Within r²SCAN, TlScSnF6 (No. 143) is found to have a formation energy from the elements of -3.08 eV/atom.
Within r²SCAN, HfZr3O8 (P1) (+1.5% biaxial strain in the (001) plane) (remark: doubtful) is found to have an electron band mass of 1.87 m_e.
TlV5Se8 (Cm) was studied in r2SCAN, harmonic, where its highest frequency in the r²SCAN phonon dispersion equals 307 1/cm, its minimum r2SCAN phonon frequency at cell-doubling zone-boundary points (negative if imaginary) equals 16 1/cm, its first phonon band gap edge ratio from r2SCAN (upper/lower, 1 when there is no gap) equals 1, its r2SCAN rms vibrational amplitude of Tl per Cartesian direction at 0 K equals 0.0561 Å, its r2SCAN Tl-projected mean phonon frequency ⟨ω⟩ equals 30 1/cm and its thallium mean force constant ⟨F⟩ calculated with r2SCAN equals 14 N/m.
F-43m CdTe(110) on I-42m Zr3GeO8(101) was studied in r2SCAN+rVV10, where its ideal work of separation equals 0.805 J m-2, its shortest interatomic distance across the interface equals 2.18 Å and its interfacial dipole energy equals 0.677 eV.
Within r²SCAN, CuAl2-type Zr2Ni is found to have an average frequency weighted by the Zr partial VDOS of 134 1/cm and an average frequency weighted by the Ni partial VDOS of 161 1/cm.
Within r2SCANh, Ag3TiF7 (No. 160) is found to have a theoretical electronic band gap of 2.86 eV.
A Co interstitial (Co_i) in cubic Dy2O3 (at the allowed chemical potentials that minimize its formation energy) was studied in r2SCAN with HSE06 band edges, where its E_form (E_F at midgap) equals 2.52 eV.
Ru4Sb3AsS4 (No. 1) was studied in HSE06, where its formation energy from the elements equals -0.62 eV/atom.
Within HSE06+SOC, electrons in Ba3CaBi2O9 (No. 164) is found to have a Seebeck coefficient S at T = 900 K and doping concentration 1e+18 cm⁻³ of -461 μV K⁻¹, a Seebeck coefficient S at T = 900 K and doping concentration 1e+19 cm⁻³ of -268 μV K⁻¹ and a Seebeck coefficient S at T = 900 K and doping concentration 1e+20 cm⁻³ of -106 μV K⁻¹.
BN (No. 186) (temperature: 300, grain: 20) was studied in Boltzmann equation in PET-MAD, on a structure that the potential relaxed and DFT didn't, where its mean phonon thermal conductivity κ_ph at 300 K from the Peierls-Boltzmann equation with a learned interatomic potential equals 83.26 W m⁻¹ K⁻¹, its MLIP-BTE lattice thermal conductivity κ_L in the best-conducting direction at 300 K equals 156.73 W m⁻¹ K⁻¹, its κ_L along the lowest-κ direction at 300 K (MLIP, BTE) equals 46.53 W m⁻¹ K⁻¹, its MLIP-based Boltzmann-transport lattice thermal conductivity anisotropy (highest/lowest direction) at 300 K equals 3.37, its isotopically pure mean κ_L at 300 K (MLIP, BTE) equals 88.68 W m⁻¹ K⁻¹ and its average fractional linewidth Γ/ω at T = 300 K from the phonon BTE with an ML potential equals 0.27 %. When BN (cubic, F-43m) is measured, the thermal conductivity is 748 W/(m K) (300 K).
GaSF (No. 156) was studied in r2SCAN+rVV10, where its mean atomic volume equals 19.1 Å^3/atom.
Within r2SCAN+rVV10, the (11-20) surface of Hg4CdTe5 (P3m1) (ending in Hg4CdTe5 over Hg4CdTe5) is found to have a direction-averaged surface stress (tensile positive) of 0.2 N/m.
Within HSE06, a Te-on-Se antisite defect (TeSe) in In2Te2Se (No. 9) is found to have a (+1/0) CTL above the VBM of 0.05 eV and a (+1/0) CTL below the CBM of 1.64 eV.
Tm2AlSi2 (No. 71) was studied in r²SCAN, where its formation energy from the elements equals -0.77 eV/atom.
The (001) face of KNd2CuS4 (No. 63) (outermost layer KCuS, subsurface S, from the bulk band edges) was studied in r²SCAN (remark: 4f levels left out), where its surface ionization potential equals 4.65 eV.
Within r²SCAN, CsOsC3O3Cl3 (No. 14) is found to have a V_zz at the Cs nucleus of 4.42 ×10²¹ V/m², a quadrupole asymmetry parameter for cesium of 0.79, a magnitude of the Cs quadrupole coupling constant of 0.366 MHz and a highest nuclear quadrupole resonance frequency of cesium of 0.073 MHz.
The (110) surface of Au13Cu2 (P-1) (7.9 Å film) was studied in SG4 (remark: doubtful: it includes the strain energy of another functional's geometry), where its specific surface energy equals 1.30 J m-2.
Within r2SCAN+rVV10, PuSe2Cl4 (No. 2) is found to have a magnetic moment per atom of 0.64 μB per atom.
Ca3Mo2Si3O12 (No. 230) was studied in PBEsol+U, where its highest polar longitudinal optical phonon frequency equals 960 1/cm.
Within r²SCAN, Ca2Au15Sb2 (No. 166) is found to have a mean atomic volume of 20.3 Å^3/atom.
Within HSE06, C14H9MnO7 (No. 2) is found to have a theoretical E_g^dir of 3.74 eV and a theoretical E_gap with SO coupling of 3.72 eV.
Within r2SCAN+rVV10 with HSE06 band edges, InI(001) [Cmcm]/BaTiO3(110) [P4mm], coincidence cell 2 is found to have a VBO (film − the substrate) of 2.52 eV and a CBO (film − the substrate) of 0.650 eV.
Within r2SCAN+rVV10 with HSE06 band edges, Bi2Se3(0001) [R-3m]/BN(110) [F-43m] is found to have a VBO (film − the substrate) of 1.94 eV and a CBO (film − the substrate) of -3.63 eV.
Within r²SCAN, SnGe2O4 (P42/mbc) (at 600 K) is found to have a frequency at 50% cumulative lattice thermal conductivity of 44 1/cm and a frequency at 90% cumulative lattice thermal conductivity of 138 1/cm.
Within r²SCAN, Y5Pd2Pt (No. 140) is found to have a magnetization of 0.055 T and a spin polarization ratio at the Fermi level of 9 %.
MgCdTe2 (No. 31) was studied in r²SCAN, where its band gap energy E_g (r2SCAN+rVV10, 300 K) equals 1.79 eV.
The (012) face of V6O13 (No. 69) (outermost layer 0.5 O (out of VO), subsurface V) was studied in r²SCAN, where its direction-averaged surface stress (tensile positive) equals 0.6 N/m.
Within r²SCAN, Y2Pd5In (No. 107) is found to have a Fermi-level DOS projected onto Y 4d orbitals (per eV per Y atom) of 0.39, a Fermi-level DOS projected onto Pd 4d orbitals (per eV per Pd atom) of 0.16, a Fermi-level DOS projected onto In 5s orbitals (per eV per In atom) of 0.21 and a Fermi-level DOS projected onto In 5p orbitals (per eV per In atom) of 0.36.
Within r²SCAN, Zr6C2NS3 (No. 12) is found to have a D(E_F) of 0.50 per eV per atom.
A random alloy of Pt0.943Po0.057S2 (No. 164) was studied in HSE06, where its theoretical electronic band gap equals 1.27 eV.
AgLiHgSiTe4 (No. 82) was studied in SevenNet-l3i5 (machine-learned potential) (remark: without LO-TO splitting), where its ω_max(Γ) equals 337 1/cm.
Ag2CdSnTe3S (Cm) was studied in r2SCAN+rVV10, where its 4d-projected electron count per Ag site in the occupied bands equals 9.9, its occupied Ag 4d band centre relative to the VBM equals -3.87 eV, its 4d-projected electron count per Cd site in the occupied bands equals 10, its occupied Cd 4d band centre relative to the VBM equals -8.83 eV, its 5s-projected electron count per Sn site in the occupied bands equals 1.4 and its occupied Sn 5s band centre relative to the VBM equals -8.38 eV.